First-principles data

BaGeTeO6 in No. 149
functional: r2SCAN
unit-cell volume: 132.2 Å³
number of formula units Z: 1

Li2C2O4·8H2O in No. 2
functional: r2SCAN+rVV10
unit-cell volume: 241.9 Å³
number of atoms in the cell: 32

Zr5Pb3 in P63/mcm
functional: revPBE+D3
unit cell volume (Z = 2): 362.2 Å³

Mg3LuSc2 in No. 164
functional: LDA
volume of the unit cell: 134.0 Å³
number of formula units Z: 1

PbAl2SnO6 in No. 38
functional: r2SCAN+rVV10
conventional cell volume: 222.0 Å³
number of atoms in the cell: 20
volume per atom: 11.10 Å³

La2Rh3Ir in R-3m
functional: r2SCAN
volume of the unit cell (hexagonal axes): 337.7 Å³
number of formula units Z: 3

YbMgGe in No. 62
functional: r2SCAN
cell volume (12 atoms): 267.5 Å³
volume per atom: 22.29 Å³

BaCaMg4As4 in No. 10
functional: rSCAN
cell volume: 252.1 Å³
number of formula units Z: 1
volume per atom: 25.21 Å³

Ni10AlGaAs2 in I4/mmm
functional: r2SCAN
cell volume V: 332.5 Å³
number of formula units Z: 2
volume per atom: 11.88 Å³

In8Se12S3 in No. 15
functional: r2SCAN+rVV10
volume of the conventional unit cell: 2507 Å³
number of formula units Z: 4

Ba2BiSbO6 in No. 148
functional: r2SCAN+rVV10
conventional cell volume (hexagonal axes, Z = 3): 466.8 Å³
volume per atom: 15.56 Å³

CuAl2AsSe2 in No. 119
functional: r2SCAN+rVV10
conventional cell volume: 261.7 Å³
number of atoms in the cell: 12